- CuAgIn4 (I4/mcm, No. 140): r2SCAN nearest neighbours (Cu–Ag) 2.80 Å, nearest neighbours (Cu–In) 2.83 Å
- Sr2MgCu4Si3 (P-4m2, No. 115): r2SCAN nearest neighbours (Cu–Si) 2.41 Å, nearest neighbours (Mg–Cu) 2.54 Å, nearest neighbours (Sr–Cu) 3.20 Å
- Ni2ZnIn2 (Immm, No. 71): r2SCAN nearest neighbours (Ni–Zn) 2.39 Å, nearest neighbours (Ni–In) 2.69 Å
- CaTa4S8 (P63/mmc, No. 194): r2SCAN nearest neighbours (Ta–S) 2.44 Å, nearest neighbours (Ca–S) 2.81 Å
- CsDyS4 (P4/nbm, No. 125): r2SCAN+rVV10 nearest neighbours (S–S) 2.11 Å, nearest neighbours (Dy–S) 2.84 Å, nearest neighbours (Cs–S) 3.56 Å
- Cs2NiMnBr6 (R-3m, No. 166): r2SCAN+U+rVV10 nearest neighbours (Ni–Br) 2.58 Å, nearest neighbours (Mn–Br) 2.67 Å, nearest neighbours (Cs–Br) 3.75 Å
- Pd2ZnIn2 (Immm, No. 71): r2SCAN nearest neighbours (Pd–Zn) 2.51 Å, nearest neighbours (Pd–In) 2.80 Å
- Hf2ZrNi2Pd2As4 (Pm, No. 6): r2SCAN nearest neighbours (Ni–As) 2.37 Å, nearest neighbours (Pd–As) 2.48 Å, nearest neighbours (Hf–As) 2.59 Å, nearest neighbours (Zr–As) 2.72 Å
- C14H15BrClN3O3 (P-1, No. 2): r2SCAN+rVV10 nearest neighbours (C–Br) 1.90 Å
- PbAt2 (P63mc, No. 186): r2SCAN+rVV10 nearest neighbours (Pb–At) 3.31 Å
- Ca2Au2Bi (Cmmm, No. 65): r2SCAN+rVV10 nearest neighbours (Au–Au) 2.75 Å, nearest neighbours (Au–Bi) 3.00 Å, nearest neighbours (Ca–Au) 3.11 Å
- PbBi6O12 (R-3, No. 148): r2SCAN nearest neighbours (Pb–O) 2.18 Å, nearest neighbours (Bi–O) 2.20 Å
- Nb2Rh2Pd (C2/m, No. 12): r2SCAN nearest neighbours (Nb–Rh) 2.67 Å, nearest neighbours (Nb–Pd) 2.74 Å
- BaPb(SO4)2 (Pmc21, No. 26): r2SCAN nearest neighbours (S–O) 1.46 Å, nearest neighbours (Pb–O) 2.67 Å, nearest neighbours (Ba–O) 2.73 Å
- RbSrRhF6 (Imma, No. 74): r2SCAN nearest neighbours (Rh–F) 1.97 Å, nearest neighbours (Sr–F) 2.37 Å, nearest neighbours (Rb–F) 2.90 Å
- ScMnNi (Imma): r2SCAN nearest neighbours (Mn–Ni) 2.49 Å, nearest neighbours (Sc–Ni) 2.83 Å
- VRhPt2 (P4/mmm, No. 123): r2SCAN nearest neighbours (Pt–Pt) 2.71 Å, nearest neighbours (V–Rh) 2.71 Å
- CuAuSeS3 (P21/m, No. 11): r2SCAN nearest neighbours (S–S) 2.10 Å, nearest neighbours (Cu–S) 2.28 Å, nearest neighbours (Au–S) 2.39 Å, nearest neighbours (Cu–Se) 2.44 Å
- TaMnAl2 (P4mm, No. 99): r2SCAN nearest neighbours (Mn–Al) 2.55 Å, nearest neighbours (Ta–Mn) 2.59 Å, nearest neighbours (Al–Al) 2.71 Å
- PbN2Cl2 (C2/m, No. 12): r2SCAN+rVV10 nearest neighbours (N–N) 1.09 Å, nearest neighbours (Pb–Cl) 2.90 Å
- BaSc2O4 (Pnma, No. 62): r2SCAN nearest neighbours (Sc–O) 2.06 Å, nearest neighbours (Ba–O) 2.64 Å
- Ca2IrSn8 (P4/mmm, No. 123): r2SCAN nearest neighbours (Ir–Sn) 2.80 Å, nearest neighbours (Sn–Sn) 3.04 Å, nearest neighbours (Ca–Sn) 3.31 Å
- hexagonal perovskite RbMgH3 (P63/mmc, No. 194): r2SCAN nearest neighbours (Mg–H) 2.00 Å, nearest neighbours (Rb–H) 2.94 Å
- Ba5Au2O8 (I4/mmm): r2SCAN nearest neighbours (Au–O) 2.04 Å, nearest neighbours (Ba–O) 2.70 Å